| Formula | Symmetry | Case | Method | Result | expt. |
|---|---|---|---|---|---|
| CoSnF6 | R-3 | - | r2SCAN+U | energy above hull (E$_{hull}$) 0.0 meV/atom; density 4.51 g cm⁻³; DFT+SOC formation energy -2.605 eV/atom | - |
| Pd8Al2Te | C2/m | - | r2SCAN | mean net atomic charge of Pd from Bader analysis -0.53 e; mean net atomic charge of Al from Bader analysis 1.97 e; mean net atomic charge of Te from Bader analysis 0.29 e | - |
| cobalt manganese oxide (Co$_{2}$Mn$_{3}$O$_{8}$) | Pmn2$_{1}$, orthorhombic | - | r2SCAN+U and PBEsol+U | vibrational frequency with the highest IR intensity 460 cm⁻¹; integrated intensity of the strongest infrared absorption band 1820 km/mol; total IR intensity 10927 km/mol; max. polar LO freq. 721 cm⁻¹ | - |
| La$_{4}$Ti$_{3}$O$_{12}$(0001)/Nb$_{2}$O$_{5}$(100) interface | - | - | r2SCAN+rVV10 | W$_{sep}$ 1.14 J/m2; shortest nearest-neighbour distance across the interface 1.91 Å; interfacial dipole shift -1.89 eV | - |
| anatase-type SnO2 | I41/amd | - | HSE06 | computed lowest direct bandgap 3.87 eV; computed energy gap including spin-orbit interaction 3.39 eV; computed SOC-corrected minimum direct gap 3.87 eV | SnO2 (P42/mnm): band gap = 3.6 eV (bulk); SnO2 (tetragonal, P42/mnm): band gap = 3.6 eV |
| Zr$_{2}$Ti$_{2}$Co$_{2}$In$_{5}$ intermetallic | P2/m, monoclinic | - | r2SCAN | atomic volume 19.1 Å³ per atom | - |
| Ag$_{2}$HgSiTe$_{3}$Se | P1, triclinic | - | r2SCAN+rVV10 | atomic volume 28.9 Å³ per atom | - |
| AgHfSi$_{2}$O$_{7}$ | C2, monoclinic | - | r2SCAN | 2p orbital population per O atom (occupied states) 5.1; mean energy of the filled oxygen 2p states measured from the valence band edge -2.87 eV | - |
| Sn$_{4}$SbTe$_{5}$ | I4/m, tetragonal | - | r2SCAN+rVV10 | atomic volume 31.4 Å³ per atom | - |
| beta-nickel monoaluminide | - | under +6.75% shear between [001] and [110] | optB88-vdW | softest optical mode frequency at q = 0 (negative if unstable) 234.2 cm⁻¹ | - |
| Pb$_{2}$CdO$_{2}$IBr | Cm, monoclinic | - | r2SCAN+rVV10 | m$_{e}$* at 6° from a 0.31 m_0; electron effective mass along the b axis 0.38 m_0; electron effective mass at 6° from the normal to the ab plane 2.2 m_0 | - |
| Li3PO4 | Pnma | - | r2SCAN | energy above hull (E$_{hull}$) 0.0 meV/atom; atomisation energy per atom 5.02 eV/atom; density 2.46 g cm⁻³ | density = 2.45 g/cm³ (orthorhombic (S1_2)) |